First-principles data

rhombohedral Ga$_3$O$_7$As (R3m); TASK; calculated excess of the least direct gap over the band gap in TASK 0.08 eV
CuZn2InS4 (Pmn21); TASK; calculated excess of the least direct gap over the band gap in TASK 0.00 eV